- WC-type MoP(10-11) on an orthorhombic LaOS(111) substrate: r²SCAN+rVV10 with HSE06 band edges (remark: this method failed a lab check: a barrier's change between two metals on one substrate) barrier height ΦBn 2.13 eV, barrier height ΦBp 0.38 eV
- La3PSe6 (Cmc21, #36): r²SCAN+rVV10 average QTAIM atomic volume of La 22.5 Å3, average QTAIM atomic volume of P 22.2 Å3, average QTAIM atomic volume of Se 35.3 Å3